r2SCAN + spin-orbit coupling predicts that CdZrCl6 (cadmium zirconium chloride) (P-31m) has a r2SCAN+SOC band gap of 3.62 eV. r2SCAN + spin-orbit coupling predicts that CsLiPbF6 (cesium lithium lead fluoride) (P312) has a r2SCAN+SOC band gap of 4.35 eV. r2SCAN + spin-orbit coupling predicts that potassium perbromate (KBrO4) (Pnma) has a r2SCAN+SOC band gap of 4.23 eV. r2SCAN + spin-orbit coupling predicts that Rb2KAg3Bi2 intermetallic (R-3m) has a r2SCAN+SOC band gap of 1.09 eV. r2SCAN + spin-orbit coupling predicts that Cs2LiAlCl6 (cesium lithium aluminum chloride) (P-3m1) has a r2SCAN+SOC band gap of 5.55 eV. r2SCAN + spin-orbit coupling predicts that Ca3MoO6 (calcium molybdenum oxide) (C2/m) has a r2SCAN+SOC band gap of 2.71 eV. r2SCAN + spin-orbit coupling gives C8H8Cu2N8 (P21/c) a r2SCAN+SOC band gap of 2.77 eV. r2SCAN + spin-orbit coupling predicts that NaPb2YBr8 (sodium lead yttrium bromide) (P2/m) has a r2SCAN+SOC band gap of 2.87 eV.